Task: estimate the r2SCAN meta-GGA result for HfPtAl [P-62c].
Answer: plasma frequency 2.05 eV, rms Fermi velocity 2.09 ×10⁵ m/s, resistivity times mean free path 29.4 ×10⁻¹⁶ Ω m², lowest plasma frequency 1.31 eV, highest plasma frequency 3.03 eV and resistivity times mean free path along best axis 15.4 ×10⁻¹⁶ Ω m²

Q: What does r2SCAN meta-GGA give for Ag2ZrIn [P4mm]?
A: The plasma frequency is 4.86 eV, the rms Fermi velocity is 5.58 ×10⁵ m/s, the resistivity times mean free path is 12.5 ×10⁻¹⁶ Ω m², the lowest plasma frequency is 4.80 eV, the highest plasma frequency is 4.98 eV and the resistivity times mean free path along best axis is 12.2 ×10⁻¹⁶ Ω m².

Q: What does r2SCAN meta-GGA give for Ba2RhPt3In4 [P-4m2]?
A: The plasma frequency is 3.83 eV, the rms Fermi velocity is 5.06 ×10⁵ m/s, the resistivity times mean free path is 18.1 ×10⁻¹⁶ Ω m², the lowest plasma frequency is 2.79 eV, the highest plasma frequency is 4.25 eV and the resistivity times mean free path along best axis is 14.2 ×10⁻¹⁶ Ω m².

Task: estimate the r2SCAN meta-GGA result for Co$_4$PtIn$_5$ [P4/mmm].
Answer: plasma frequency 3.05 eV, rms Fermi velocity 3.59 ×10⁵ m/s, resistivity times mean free path 21.2 ×10⁻¹⁶ Ω m², lowest plasma frequency 2.44 eV, highest plasma frequency 3.31 eV and resistivity times mean free path along best axis 17.9 ×10⁻¹⁶ Ω m²